DFT results

KYSiSe2S2 (P21, No. 4) / DFT (PBEsol) / conventional cell volume (Z = 2) 359.2 Å³ / volume per atom 25.66 Å³
ZnCuP2O7 (P1, No. 1) / DFT (PBEsol) / conventional cell volume 121.7 Å³ / number of formula units Z 1
Ta6GaSb (Pm-3, No. 200) / DFT-LDA / conventional cell volume 137.5 Å³ / number of formula units Z 1 / volume per atom 17.19 Å³
Na2RuCl6 (P21/c, No. 14) / r2SCAN meta-GGA / conventional cell volume (Z = 2) 423.7 Å³
LiAuF6 (lithium hexafluoroaurate) (R-3, No. 148) / r2SCAN+rVV10 / conventional cell volume (hexagonal axes) 278.4 Å³ / number of atoms in the cell 24
AlBAs2 (P-4m2, No. 115) / rMS-RPBEl / conventional cell volume (Z = 2) 147.1 Å³
Kr (krypton) (Fm-3m, No. 225) / rVV10 / conventional cell volume 168.1 Å³ / number of atoms in the cell 4
YInSe3 (R3m, No. 160) / r2SCAN+rVV10 / conventional cell volume (hexagonal axes) 429.9 Å³ / number of atoms in the cell 15
Cu2SnTaTe5 (P2/c) / r2SCAN+rVV10 / conventional cell volume 2068 Å³ / number of formula units Z 8 / volume per atom 28.72 Å³
SrTi4O9 (Pmmn) / r2SCAN meta-GGA / conventional cell volume 346.6 Å³ / number of atoms in the cell 28
Tl2Se2S (P21/c) / r2SCAN+rVV10 / conventional cell volume (Z = 4) 577.8 Å³
CoSbO2(PO4) (P21/c, No. 14) / r2SCAN+U+rVV10 / conventional cell volume (36 atoms) 402.8 Å³ / volume per atom 11.19 Å³
InAlPSb (R3m, No. 160) / SevenNet-l3i5+D3(BJ) (machine-learned potential) / conventional cell volume (hexagonal axes) 329.9 Å³ / number of formula units Z 3
Sc2RhZn (P4/mmm, No. 123) / r2SCAN+rVV10 / conventional cell volume 69.35 Å³ / number of formula units Z 1
LiInO2 (R-3m) / optPBE-vdW / conventional cell volume (hexagonal axes) 168.1 Å³ / number of formula units Z 3
Ag3SnTe3 (R-3, No. 148) / HSEsol / conventional cell volume (hexagonal axes) 1108 Å³ / number of atoms in the cell 42
TlCaI3 (R-3, No. 148) / r2SCAN+rVV10 / conventional cell volume (hexagonal axes) 1307 Å³ / number of formula units Z 6
Pt (platinum) (Fm-3m, No. 225) / DFT (PBEsol) / conventional cell volume 60.21 Å³ / number of atoms in the cell 4
ZrTaPt (P4/nmm, No. 129) / HSE06 hybrid DFT / conventional cell volume 113.9 Å³ / number of atoms in the cell 6 / volume per atom 18.99 Å³
FePdPtAu5 (Pmm2) / DFT (PBEsol) (remark: not the ground state) / conventional cell volume (8 atoms) 126.9 Å³
rocksalt rubidium fluoride (Fm-3m, No. 225) / vdW-DF-C09 / conventional cell volume (Z = 4) 174.4 Å³ / volume per atom 21.80 Å³
Na2TlHgF8 (P-1) / r2SCAN meta-GGA / conventional cell volume (12 atoms) 161.4 Å³
Hf2TiN (P63/mmc) / r2SCAN meta-GGA / conventional cell volume 129.4 Å³ / number of atoms in the cell 8
Ni4BeB4 (C2/c, No. 15) / r2SCAN meta-GGA / conventional cell volume (Z = 4) 281.2 Å³